Calculated properties

* cubic Ba (space group Im-3m, No. 229): vdW-DF3-opt2 cell volume 117.1 Å³, number of atoms in the cell 2, volume per atom 58.53 Å³
* monoclinic Hf2ZrSnS8 (space group P2/m, No. 10): MACE-MPA-0+D3(BJ) (machine-learned potential) unit cell volume (Z = 1) 264.1 Å³
* rhombohedral RhCo (space group R-3m, No. 166): DFT-PBE cell volume V (hexagonal axes) 77.15 Å³, number of formula units Z 3, volume per atom 12.86 Å³
* orthorhombic In3GaTe2S2 (space group F222, No. 22): DFT-r2SCAN unit cell volume 929.9 Å³, number of formula units Z 4
* LaTa2Ru3 (space group P4/mmm): LAK volume of the unit cell 112.8 Å³, number of atoms in the cell 6
* Ba3Ge5 (space group Cmcm): DFT-r2SCAN cell volume (Z = 4) 935.0 Å³, volume per atom 29.22 Å³
* Ag2SnSeTe2 (space group Cmc21): DFT-HSE06 unit cell volume 764.6 Å³, number of formula units Z 4
* trigonal KAlAsH (space group P3m1, No. 156): DFT-r2SCAN unit cell volume (4 atoms) 85.80 Å³, volume per atom 21.45 Å³
* tetragonal Fe2PtPdSi2 (space group P4mm, No. 99): WC volume of the conventional unit cell (Z = 1) 77.42 Å³, volume per atom 12.90 Å³
* monoclinic Ba3Ge4As6 (space group C2/m, No. 12): r2SCANh volume of the conventional unit cell 782.9 Å³, number of formula units Z 2, volume per atom 30.11 Å³
* tetragonal Ce2RuAlO6 (space group P4/mmm, No. 123): SevenNet-0 (machine-learned potential) volume of the unit cell (Z = 1) 115.2 Å³, volume per atom 11.52 Å³
* Sr3CaY2O6 (space group Cm): DFT-HSE06 cell volume 364.6 Å³, number of formula units Z 2, volume per atom 15.19 Å³
* Sr3Sn4Te7 (space group R3): r2SCAN+rVV10 unit cell volume (hexagonal axes, Z = 3) 1443 Å³
* tetragonal Nd2BiO2 (space group I4/mmm, No. 139): r2SCAN+rVV10 volume of the conventional unit cell 221.3 Å³, number of formula units Z 2
* Zr4Zn2O (space group P4/mmm): DFT-r2SCAN cell volume V (Z = 1) 121.4 Å³
* cubic ZrRhNiIn (space group F-43m, No. 216): DFT-HSE06 unit cell volume 259.8 Å³, number of formula units Z 4
* TmZn2 (space group Imma): DFT-PBEsol volume of the unit cell (Z = 4) 228.9 Å³
* cubic Cs2NaInCl6 (space group Fm-3m, No. 225): DFT-r2SCAN unit cell volume (Z = 4) 1182 Å³
* trigonal BaMg(SO4)2 (space group P-3m1, No. 164): DFT-r2SCAN unit-cell volume 169.4 Å³, number of atoms in the cell 12
* orthorhombic Ba2SnOS3 (space group Immm, No. 71): WC unit-cell volume 333.2 Å³, number of formula units Z 2
* In4AlAs4Sb (space group R3m): r2SCAN+D4 cell volume V (hexagonal axes) 850.6 Å³, number of formula units Z 3
* trigonal Sb2AlP2As (space group P3m1, No. 156): DFT-PBEsol (remark: doubtful: it relaxed to a cell whose proportions differ from the given one's by over 8%) volume of the unit cell 165.9 Å³, number of atoms in the cell 6
* MgSnN2 (space group I-42d): DFT-r2SCAN unit cell volume (Z = 4) 223.2 Å³
* orthorhombic C2Cl4N3P (space group Cmcm, No. 63): HSE06+D3 cell volume V 821.9 Å³, number of formula units Z 4
* cubic HfCu4Zn (space group F-43m, No. 216): DFT-r2SCAN cell volume V (Z = 4) 320.7 Å³, volume per atom 13.36 Å³
* orthorhombic TaW2MoP4 (space group Pmm2, No. 25): DFT-PBE volume of the conventional unit cell 119.3 Å³, number of atoms in the cell 8
* TiSi2-type TiGe2: optB88-vdW volume of the unit cell (24 atoms) 401.1 Å³
* tetragonal BaMg2LaFe (space group P4/mmm, No. 123): DFT-PBEsol conventional cell volume (Z = 1) 136.5 Å³
* cubic ZrN (space group F-43m, No. 216): optB88-vdW unit-cell volume (Z = 4) 123.7 Å³, volume per atom 15.46 Å³
* tetragonal YLuIn2Al4 (space group P4/mmm, No. 123): OFR2 volume of the unit cell (Z = 1) 160.0 Å³, volume per atom 20.00 Å³
* Na2CN2 (space group C2/m): DFT-HSE06 unit-cell volume 131.4 Å³, number of formula units Z 2, volume per atom 13.14 Å³
* hexagonal ordered TiSe0.5S0.5 (space group P-6m2, No. 187): PET-OMat-S (machine-learned potential) volume of the unit cell 64.03 Å³, number of atoms in the cell 4, volume per atom 16.01 Å³